When the (10-10) facet of Ba3 Nb6 O26 Si4 (P-62m) (terminated by 2 O over Ba) is calculated with r2SCAN, the height of occupied surface states above the valence-band maximum (VBM) is 1.16 eV and the scalar surface stress ½ Tr f (positive if tensile) is 1.6 N/m.
We ran r2SCAN+U on the (001) facet of Ca1 Mn1 O3 (Pnma) (terminated by 2 O over O) and found that its height of occupied surface states above the valence-band maximum (VBM) is 0.30 eV and its scalar surface stress ½ Tr f (positive if tensile) is 0.7 N/m.
We ran r2SCAN on the (001) facet of B2 Ba2 Ca1 O6 (C2/m) (terminated by Ba over 2 O) and found that its height of occupied surface states above the valence-band maximum (VBM) is 0.10 eV and its scalar surface stress ½ Tr f (positive if tensile) is -0.1 N/m.
When the (010) surface of BiCuO2 (C2/m) (ending in BiCuO2 over BiCuO2) is calculated with r2SCAN, the height of occupied surface states above the valence-band maximum (VBM) is 0.29 eV and the scalar surface stress ½ Tr f (positive if tensile) is 0.7 N/m.
When the (110) facet of In1 Nb1 O4 (C2/m) (terminated by O over O and In) is calculated with r2SCAN, the height of occupied surface states above the valence-band maximum (VBM) is 0.34 eV and the scalar surface stress ½ Tr f (positive if tensile) is 2.1 N/m.
When the (30-1) facet of B2 Cu2 S3 Se1 (C2) (terminated by S over Cu) is calculated with r2SCAN, the height of occupied surface states above the valence-band maximum (VBM) is 0.20 eV, the unoccupied surface-state depth (Ec − Ess) is 0.64 eV and the scalar surface stress ½ Tr f (positive if tensile) is 0.3 N/m.
When the (100) surface of K2Be(SeO4)2·2H2O (P21/c) (ending in O over O and H) is calculated with r2SCAN, the height of occupied surface states above the valence-band maximum (VBM) is 0.56 eV and the scalar surface stress ½ Tr f (positive if tensile) is 0.2 N/m.
When the (110) facet of Ba1 Ga2 O4 (Cmc21) (terminated by GaO2 over Ba) is calculated with r2SCAN, the height of occupied surface states above the valence-band maximum (VBM) is 0.90 eV and the scalar surface stress ½ Tr f (positive if tensile) is 0.2 N/m.